Formula & Symmetry & Case & Theory & γ$_{surf}$ [J m-2] \\
\hline
CrHfSbO$_{6}$ & P-31c & (11-20) facet & r2SCAN+U & 1.65 \\
InPb$_{2}$Bi & P4/mmm & (221) facet & r2SCAN+rVV10 & 0.46 \\
NiSe & P6$_{3}$/m & (0001) facet, d$_{slab}$ = 3.7 Å & PBEsol & 0.44 \\
CoAlSi & Pnma & (111) facet, non-spin-polarized & r2SCAN & 1.78 \\